{"compound": "Zn(AsF6)F", "space_group": "#74", "method": "DFT-r2SCAN", "shear modulus μ [GPa]": 13.9, "Young's modulus [GPa]": 33.3, "Poisson ratio": 0.20, "mass per unit volume [g/cc]": 3.58, "bulk modulus under hydrostatic loading [GPa]": 9.0, "A^U": 6.5}
{"compound": "As2O5", "space_group": "P41212", "system": "at 600 K", "method": "DFT-r2SCAN", "50% thermal conductivity accumulation frequency [cm⁻¹]": 87, "90% thermal conductivity accumulation frequency [cm⁻¹]": 256}